formula; symmetry; case; functional; result
Ca4PtGa3; Pmm2; -; PBEsol + spin-orbit coupling; ρ(300 K) 48.0 micro-ohm cm
CsKMo3O10; P-1, no. 2; (010) surface, outermost layer K, subsurface O, from the bulk band edges; DFT-HSE06; CBM depth below vacuum 1.88 eV